Q: What does DFT (r2SCAN) give for CaGa₂In₂Ir [Pmma]?
A: The unscreened plasma energy of free electrons is 3.60 eV, the least unscreened plasma energy over polarisations is 3.12 eV, the lowest plasmon is 13.51 eV, the sunlight absorbed by an opaque piece is 46 %, the daylight through a 10 nm film is 14 % and the width of hyperbolic range is 0.00 eV.

Q: What does DFT (r2SCAN) give for AuCa₂IrN [P4/mmm]?
A: The unscreened plasma energy of free electrons is 5.16 eV, the least unscreened plasma energy over polarisations is 3.26 eV, the lowest plasmon is 13.45 eV, the plasmonic quality −ε1/ε2 at 633 nm is 0.44 and the sunlight absorbed by an opaque piece is 42 %.

Task: estimate the DFT (r2SCAN) result for CuSc₂Zn [Fm-3m].
Answer: unscreened plasma energy of free electrons 5.27 eV, lowest plasmon 13.24 eV, sunlight absorbed by an opaque piece 47 %, daylight through a 10 nm film 41 % and mean interband ε2 from 800 to 2500 nm 11

Task: estimate the DFT (r2SCAN) result for AgPd₄Sb₃Sr₂ [P-4m2].
Answer: unscreened plasma energy of free electrons 4.22 eV, least unscreened plasma energy over polarisations 3.42 eV, lowest plasmon 12.14 eV, plasmonic quality −ε1/ε2 at 633 nm 0.27, sunlight absorbed by an opaque piece 45 % and daylight through a 10 nm film 47 %